DFT results

When Ba₈PtAu₃ in C222 is calculated with r2SCAN, the Ba 5d PDOS at EF (states/eV/Ba atom) is 0.72, the Pt 5d PDOS at EF (states/eV/Pt atom) is 0.043 and the Au 5d PDOS at EF (states/eV/Au atom) is 0.019.
When VFePt₃ in C2/c is calculated with r2SCAN, the formation energy is -0.5 eV/atom.
When La3AgSnSe7 in P63 is calculated with r2SCAN+rVV10, the EFG Vzz (Ag) is 15.2 ×10²¹ V/m², the η of the EFG at Ag is 0.00, the EFG Vzz (La) is -5.75 ×10²¹ V/m², the η of the EFG at La is 0.98, the La quadrupolar coupling magnitude is 28.7 MHz and the La NQR frequency ν_NQR (highest line) is 5.50 MHz.
We ran r2SCAN on Cd₂SiS₄ in I-42m (+1% [100] uniaxial strain) and found that its lowest optical phonon frequency at Γ (imaginary shown as negative) is 62.70 cm-1, its ⟨ε∞⟩ is 4.849 and its long-wavelength refractive index n∞ averaged over polarisation directions is 2.202.
We ran r2SCAN+rVV10 on the hexagonal HfB₂(10-11)/rhombohedral ZnCO₃(10-14) interface and found that its shortest distance across the interface is 1.53 Å and its interfacial dipole energy is -0.30 eV.
We ran r2SCAN+U on CsTlPuCl₆ in Cc and found that its on-site magnetic moment m_Pu is 3.86 μ_B.
We ran r2SCAN on Ba₁₅O₁₄ in R-3m and found that its width of the hyperbolic energy window is 0.00 eV, its metric chroma (C*) is 10, its L* is 39, its redness (a*) is 3, its CIE b* is -10 and its minimum principal-axis plasma energy ħω_p,min is 0.66 eV.
When Cs₂ThMo₃O₁₂ in Pnnm is calculated with r2SCAN, the effective mass of electrons is 12.00 mₑ.
When BaLaB₁₂ in Fm-3m is calculated with r2SCAN, the free-carrier plasma frequency is 4.04 eV, the root mean square (RMS) electron velocity on the Fermi surface is 9.18 ×10⁵ m/s and the λ × ρ0 is 28.0 ×10⁻¹⁶ Ω m².
We ran r2SCAN+rVV10 on SrCaMgSbAs in Cmc21 and found that its calculated smallest direct gap including spin–orbit coupling (SOC) is 1.25 eV.
When LaAgGa in C2/m is calculated with r2SCAN, the interband ε2 at 0.5 eV is 56, the interband ε2 at 0.75 eV is 32, the interband ε2 at 1 eV is 27, the interband ε2 at 1.25 eV is 23, the interband ε2 at 1.5 eV is 21 and the interband ε2 at 2 eV is 20.
When ScAsTe(100) surface in P4/nmm (film 9.7 angstroms in thickness) is calculated with LDA, the work function Φ is 4.8 eV.
When n-type carriers in HfZr₂Pd₄As₄ in Pm is calculated with HSE06+SOC, the largest ratio of power factor to scattering time at room temperature is 0.62 ×10¹⁰ W/(m K² s), the largest ratio of power factor to scattering time at 600 K is 2.3 ×10¹⁰ W/(m K² s) and the largest ratio of power factor to scattering time at 900 K is 3.6 ×10¹⁰ W/(m K² s).
When PdF₃ in R-3c is calculated with r2SCAN, the density of states at the Fermi level is 0.15 per eV per atom.
When a Sr-on-Hf antisite defect in alpha-NaFeO2-type SrHfN₂ (at the allowed chemical potentials that minimize its formation energy) is calculated with r2SCAN with HSE06 band edges, the defect formation energy at the valence band maximum (q = -2) is 4.39 eV.
When Ca₃Al₂N₄ in Pnnm is calculated with r2SCAN, the Pugh's ratio B/G is 1.30, the speed of longitudinal sound waves is 8.56 km s⁻¹, the vt is 5.28 km s⁻¹, the Debye-averaged speed of sound is 5.82 km s⁻¹, the Debye temperature θD is 727 K and the minimum lattice thermal conductivity κ_min is 1.9 W m⁻¹ K⁻¹.